Computed values

Formula, Symmetry, Theory, "Cell volume (hexagonal axes, 18 atoms) [Å³]"
Cu3S2Se, R3m, DFT (r2SCAN), 326.7